DFT results

At the r2SCAN meta-GGA level, CoHC₅O₄ (space group C2/m) shows a net magnetic moment μ of 0.27 μB per atom.
At the r2SCAN meta-GGA level, Cu3Zn2Ga3S8 (space group P-4) shows a net magnetic moment μ of 0.00 μB per atom.
According to r2SCAN meta-GGA, Ba₃O₉Rh₂Sr (space group P-3m1) has a net magnetic moment μ of 0.27 μB per atom.
According to r2SCAN+rVV10, Li2SnF6 (space group P-31m) has a net magnetic moment μ of 0.00 μB per atom.
According to DFT-LDA, Au₅Co (space group P4/mmm) ((001)-plane biaxial strain: +1.5%) has a net magnetic moment μ of 0.28 μB per atom.
According to r2SCAN meta-GGA, CuEuGdO₄ (space group I4mm) has a net magnetic moment μ of 0.00 μB per atom.
At the r2SCAN+rVV10 level, MnSe₂ (space group R-3m) shows a net magnetic moment μ of 1.00 μB per atom. In experiments on MnSe2 (P-3m1), the saturation moment per atom is 1.3 μB (monolayer, film, approximate, MBE-grown on GaSe-seeded GaAs).
According to r2SCAN meta-GGA, NNb₃ (space group P-6m2) has a net magnetic moment μ of 0.00 μB per atom.